First-principles data

Calculations on NiMnS4 (C2/m) with r2SCAN+rVV10 yield an rms atomic displacement of nickel per Cartesian direction at 298 K of 0.086 Å, an rms atomic displacement of manganese per Cartesian direction at 298 K of 0.090 Å and an rms atomic displacement of sulfur per Cartesian direction at 298 K of 0.094 Å.
Calculations on olivine-type Ca2SiSe4 with r2SCAN+rVV10 yield an rms atomic displacement of calcium per Cartesian direction at 298 K of 0.127 Å, an rms atomic displacement of silicon per Cartesian direction at 298 K of 0.104 Å and an rms atomic displacement of selenium per Cartesian direction at 298 K of 0.120 Å.
With r²SCAN, we obtain for Na2Mo2O7 (Cmce, no. 64) an rms atomic displacement of sodium per Cartesian direction at 298 K of 0.128 Å, an rms atomic displacement of molybdenum per Cartesian direction at 298 K of 0.090 Å and an rms atomic displacement of oxygen per Cartesian direction at 298 K of 0.119 Å.
With r2SCAN+rVV10, we obtain for KInTe2 (I4/mcm) an rms atomic displacement of potassium per Cartesian direction at 298 K of 0.163 Å, an rms atomic displacement of indium per Cartesian direction at 298 K of 0.133 Å and an rms atomic displacement of tellurium per Cartesian direction at 298 K of 0.131 Å.
Calculations on SiSeS (Cmmm, no. 65) with r2SCAN+rVV10 yield an rms atomic displacement of silicon per Cartesian direction at 298 K of 0.129 Å, an rms atomic displacement of selenium per Cartesian direction at 298 K of 0.143 Å and an rms atomic displacement of sulfur per Cartesian direction at 298 K of 0.143 Å.
Calculations on IrO2 (Pa-3) with r²SCAN yield an rms atomic displacement of iridium per Cartesian direction at 298 K of 0.040 Å and an rms atomic displacement of oxygen per Cartesian direction at 298 K of 0.057 Å.
Calculations on Rb2CrO4 (Pnma, no. 62) with r²SCAN yield an rms atomic displacement of rubidium per Cartesian direction at 298 K of 0.143 Å, an rms atomic displacement of chromium per Cartesian direction at 298 K of 0.113 Å and an rms atomic displacement of oxygen per Cartesian direction at 298 K of 0.164 Å.
Calculations on PdSe2 (Pa-3) with r²SCAN yield an rms atomic displacement of palladium per Cartesian direction at 298 K of 0.095 Å and an rms atomic displacement of selenium per Cartesian direction at 298 K of 0.095 Å.
Calculations on Hf2TiO6 (P42/mnm, no. 136) with r²SCAN yield an rms atomic displacement of hafnium per Cartesian direction at 298 K of 0.064 Å, an rms atomic displacement of titanium per Cartesian direction at 298 K of 0.071 Å and an rms atomic displacement of oxygen per Cartesian direction at 298 K of 0.074 Å.
Calculations on MgCu4In (F-43m, no. 216) with r²SCAN yield an rms atomic displacement of magnesium per Cartesian direction at 298 K of 0.101 Å, an rms atomic displacement of copper per Cartesian direction at 298 K of 0.091 Å and an rms atomic displacement of indium per Cartesian direction at 298 K of 0.091 Å.
With r2SCAN+U, we obtain for α-Co2SiO4 an rms atomic displacement of cobalt per Cartesian direction at 298 K of 0.072 Å, an rms atomic displacement of silicon per Cartesian direction at 298 K of 0.063 Å and an rms atomic displacement of oxygen per Cartesian direction at 298 K of 0.077 Å.
Calculations on BaSbF7 (P-1, no. 2) with r²SCAN yield an rms atomic displacement of barium per Cartesian direction at 298 K of 0.114 Å, an rms atomic displacement of antimony per Cartesian direction at 298 K of 0.105 Å and an rms atomic displacement of fluorine per Cartesian direction at 298 K of 0.148 Å.
With r²SCAN, we obtain for Zr5Al3N (P63/mcm, no. 193) an rms atomic displacement of zirconium per Cartesian direction at 298 K of 0.083 Å, an rms atomic displacement of aluminum per Cartesian direction at 298 K of 0.105 Å and an rms atomic displacement of nitrogen per Cartesian direction at 298 K of 0.074 Å.
Calculations on Zn2CrN3 (Cmc21, no. 36) with r²SCAN yield an rms atomic displacement of zinc per Cartesian direction at 298 K of 0.080 Å, an rms atomic displacement of chromium per Cartesian direction at 298 K of 0.061 Å and an rms atomic displacement of nitrogen per Cartesian direction at 298 K of 0.074 Å.
With r2SCAN+rVV10, we obtain for Rb2MnSe2 (Ibam, no. 72) an rms atomic displacement of rubidium per Cartesian direction at 298 K of 0.159 Å, an rms atomic displacement of manganese per Cartesian direction at 298 K of 0.130 Å and an rms atomic displacement of selenium per Cartesian direction at 298 K of 0.144 Å.
Calculations on 2H-YCuO2 with r²SCAN yield an rms atomic displacement of yttrium per Cartesian direction at 298 K of 0.083 Å, an rms atomic displacement of copper per Cartesian direction at 298 K of 0.114 Å and an rms atomic displacement of oxygen per Cartesian direction at 298 K of 0.085 Å.